First-principles data

r²SCAN run on Ti3N4 [P2/c] finished: M_tot per f.u. = 0.00 Bohr magnetons